DFT results

crystal	symmetry	method	result
indium suboxide	Pn-3m	r2SCAN	volume of the unit cell (6 atoms) 127.5 Å³
TaWMo	Cmmm	EAM (force field)	volume of the unit cell 197.2 Å³; number of atoms in the cell 12; volume per atom 16.43 Å³
W₂CoRuCu₃Ni	C2/m	PBEsol	volume of the unit cell 199.3 Å³; number of formula units Z 2
SrInAlTe₄	P4/nbm	r2SCAN	volume of the unit cell (Z = 2) 501.2 Å³; volume per atom 35.80 Å³